{"compound": "Ba3Mn2RuO9", "space_group": "R3m", "method": "r2SCAN+U", "theoretical density [g/cm³]": 6.34}
{"compound": "SiAlOxNy glass (Si:Al = 53:47, O:N = 82:18)", "method": "r2SCAN+rVV10", "remark": "a learned potential made the glass", "density (d) [g/cm³]": 2.801, "modulus of elasticity [GPa]": 131.710, "average cation coordination": 4.168, "average bond distance [Å]": 1.735, "formation energy per atom (E_form) [eV per atom]": -2.661}